First-principles data

formula	space group	method	result
YZr4N4	I4/m, tetragonal	r²SCAN	unit cell volume (18 atoms) 252.2 Å³
PbCuS2	P4/mmm, tetragonal	MACE-MPA-0 (machine-learned potential)	unit cell volume 83.55 Å³; number of formula units Z 1
SnGe3Si8	P3m1, trigonal	PBEsol	unit cell volume 260.4 Å³; number of atoms in the cell 12
TiWAlC	P-3m1, trigonal	PET-MAD-S 1.6 (machine-learned potential)	unit cell volume (Z = 2) 108.7 Å³; volume per atom 13.58 Å³
Ca3Mg3In8	Immm, orthorhombic	r²SCAN	unit cell volume (28 atoms) 725.2 Å³; volume per atom 25.90 Å³
Co4IrPtNi2Si8	Cm	PET-OMat-S (machine-learned potential)	unit cell volume 406.6 Å³; number of formula units Z 2
Ga6PAs5	Cm	PBEsol	unit cell volume (24 atoms) 533.0 Å³
Cd3HgSe2Te2	P3m1	AM05	unit cell volume (8 atoms) 254.0 Å³